DFT results

DFT (r2SCAN) run on Mg₇Au₂In in I4/mmm finished: EFG Vzz (In) = -2.23 ×10²¹ V/m², indium electric field gradient (EFG) asymmetry parameter = 0.00, In quadrupolar coupling constant CQ (absolute value) = 41.7 MHz, highest In NQR frequency = 6.94 MHz